With r²SCAN, we obtain for HfBeSi [P6₃/mmc] a constant-volume heat capacity (Cv, 50 K) of 10.2 J/(mol K), a constant-volume heat capacity (Cv, 100 K) of 25.8 J/(mol K), a constant-volume heat capacity (Cv, 200 K) of 46.8 J/(mol K), a constant-volume heat capacity (Cv, 298 K) of 57.9 J/(mol K), a constant-volume heat capacity (Cv, 600 K) of 69.3 J/(mol K) and a constant-volume heat capacity (Cv, 1000 K) of 72.9 J/(mol K). Calculations on Ba₂RhNi [R3m] with PBEsol+DMFT yield a Sommerfeld constant of 8.556 mJ/(mol K²).